Hf0.6Zr0.33Sr0.07O1.93 glass was studied in r2SCAN+rVV10 (remark: a learned potential made the glass), where its vibrational entropy at 300 K equals 2.44 k_B per atom and its zero-point energy equals 66.5 meV/atom.

TaNb [P21/m] was studied in PBEsol+DMFT, where its electronic heat capacity coefficient γ equals 6.800 mJ/(mol K²). Experimentally, Nb0.5Ta0.5 (alloy, Im-3m) has a Sommerfeld coefficient of 6.53 mJ/(mol K²).

Zn0.72Al0.28O1.14 glass was studied in r2SCAN+rVV10 (remark: a learned potential made the glass), where its vibrational entropy at 300 K equals 2.49 k_B per atom and its zero-point energy equals 68.2 meV/atom.

magnesium germanide (Mg2Ge) [P4/nmm] was studied in r2SCAN, where its entropy at 298.15 K equals 98.58 J/(mol K). Experiment gives Mg2Ge (Fm-3m) a standard entropy of 20.67 cal/(mol K) (298 K).

Within r2SCAN+rVV10, RhS4 [P21/c] is found to have an energy above hull of 84 meV/atom, a cohesive energy of 3.93 eV/atom, a states at Fermi level of 0.57 per eV per atom, an unenhanced Sommerfeld coefficient of 6.65 mJ/(mol K²) and a density of 4.01 g/cm³.

Within a learned potential, harmonic, on a structure that the potential relaxed and DFT didn't, GaSi3C3N [R3m] is found to have a ratio of the lowest phonon gap's upper edge to its lower (1 if there is no gap) by a learned potential of 1.02, a zero-point energy by a learned potential of 105.1 meV per atom and a vibrational entropy at 298 K by a learned potential of 79.2 J/(mol K).

Within r2SCAN, MgIrGa [I4mm] is found to have a cohesive energy of 4.34 eV/atom, a states at Fermi level of 0.33 per eV per atom, an unenhanced Sommerfeld coefficient of 2.34 mJ/(mol K²), a density of 10.47 g/cm³ and a formation energy with spin-orbit coupling of -0.429 eV/atom.

Within r2SCAN+rVV10, Sr3CaY3Se8 [R-3m] is found to have an energy above hull of 46 meV/atom, a cohesive energy of 5.09 eV/atom, a states at Fermi level of 0.21 per eV per atom, an unenhanced Sommerfeld coefficient of 7.5 mJ/(mol K²) and a density of 4.73 g/cm³.

Within r2SCAN, Mg4In2Ga [Cmcm] is found to have an energy above hull of 86 meV/atom, a cohesive energy of 2.13 eV/atom, a states at Fermi level of 0.38 per eV per atom, an unenhanced Sommerfeld coefficient of 6.30 mJ/(mol K²) and a density of 4.17 g/cm³.

Within r2SCAN, Hf2Ti4Ga3N3 [C2/c] is found to have an energy above hull of 7 meV/atom, a cohesive energy of 5.83 eV/atom, a states at Fermi level of 0.37 per eV per atom, an unenhanced Sommerfeld coefficient of 10.3 mJ/(mol K²), a density of 8.15 g/cm³ and a formation energy with spin-orbit coupling of -1.297 eV/atom.

Hf3MoN6 [Ibca] was studied in PET-MAD, harmonic, on a structure that the potential relaxed and DFT didn't, where its ratio of the lowest phonon gap's upper edge to its lower (1 if there is no gap) by a learned potential equals 1.03, its zero-point energy by a learned potential equals 71.1 meV per atom and its vibrational entropy at 298 K by a learned potential equals 191 J/(mol K).

V3Co2PN [Fd-3m] was studied in r2SCAN, harmonic, at constant volume, where its harmonic heat capacity at 298 K by r2SCAN equals 144.2 J/(mol K).

Cu3Se2 [R32] was studied in r2SCAN, where its energy above hull equals 39 meV/atom, its cohesive energy equals 3.50 eV/atom, its states at Fermi level equals 0.81 per eV per atom, its unenhanced Sommerfeld coefficient equals 9.55 mJ/(mol K²) and its density equals 6.88 g/cm³. Experiment gives Cu3Se2 (umangite, tetragonal, P-421m) a density of 6.604 g/cm³ (298 K, natural mineral).

BaPt [Cmcm] was studied in r2SCAN, harmonic, where its vibrational entropy at 298 K by r2SCAN equals 106.6 J/(mol K), its highest phonon at Γ without the LO shift by r2SCAN equals 110 cm⁻¹, its most imaginary phonon (negative, or 0 if there is none) by r2SCAN equals 0 cm⁻¹, its lowest optical phonon at Γ (negative if imaginary) by r2SCAN equals 55 cm⁻¹, its mean phonon frequency by r2SCAN equals 71 cm⁻¹ and its zero-point energy by r2SCAN equals 13.3 meV per atom.

Within r2SCAN, harmonic, at constant volume, Ga3O4 [C2/m] is found to have a harmonic heat capacity at 298 K by r2SCAN of 130.2 J/(mol K).

Ca2Zn2Al [Immm] was studied in r2SCAN, where its energy above hull equals 0.0 meV/atom, its cohesive energy equals 2.47 eV/atom, its states at Fermi level equals 0.41 per eV per atom, its unenhanced Sommerfeld coefficient equals 4.85 mJ/(mol K²) and its density equals 3.46 g/cm³.

La2NiRh4P3 [P-4m2] was studied in r2SCAN, where its energy above hull equals 66 meV/atom, its cohesive energy equals 5.51 eV/atom, its states at Fermi level equals 0.64 per eV per atom, its unenhanced Sommerfeld coefficient equals 15.1 mJ/(mol K²) and its density equals 8.30 g/cm³.

Ga2Al2As2O9 [Pbam] was studied in r2SCAN, where its vibrational entropy (50 K) equals 12 J/(mol K), its vibrational entropy (100 K) equals 54 J/(mol K), its vibrational entropy (200 K) equals 154 J/(mol K), its vibrational entropy (298 K) equals 248 J/(mol K), its vibrational entropy (600 K) equals 462 J/(mol K) and its vibrational entropy (1000 K) equals 642 J/(mol K).

Within PBEsol+DMFT, Fe2YO [Imma] (-1.5% [010] uniaxial strain, lateral dimensions fixed) (remark: doubtful: the result may have an error that comes from the set-up or the analysis) is found to have an electronic heat capacity coefficient γ of 24.044 mJ/(mol K²).

Within r2SCAN, BaPd3Ag9 [C2/m] is found to have an energy above hull of 29 meV/atom, a cohesive energy of 3.24 eV/atom, a states at Fermi level of 0.29 per eV per atom, an unenhanced Sommerfeld coefficient of 8.7 mJ/(mol K²) and a density of 9.60 g/cm³.

Within r2SCAN, harmonic, at constant volume, Li2CuVSe2S2 [Cmm2] is found to have a harmonic heat capacity at 298 K by r2SCAN of 176.0 J/(mol K).

Within r2SCAN, TaRhIr2 [P4/mmm] is found to have a lowest optical phonon at the zone centre (negative if imaginary) of 123.8 cm⁻¹, a mean linear thermal expansion coefficient at 300 K of 6.348 10⁻⁶/K, a mean Grüneisen parameter at 300 K of 2.320, a heat capacity at constant pressure at 300 K of 97.40 J/(mol K) and an entropy at 298.15 K of 135.56 J/(mol K).

Within PBEsol, WSi [P4/nmm] is found to have an entropy at 298.15 K of 49.36 J/(mol K).

Within r2SCAN, Mo5B3 [I4/mcm] is found to have a vibrational entropy (50 K) of 5.6 J/(mol K), a vibrational entropy (100 K) of 35.2 J/(mol K), a vibrational entropy (200 K) of 105.6 J/(mol K), a vibrational entropy (298 K) of 164.0 J/(mol K), a vibrational entropy (600 K) of 288.0 J/(mol K) and a vibrational entropy (1000 K) of 385.6 J/(mol K).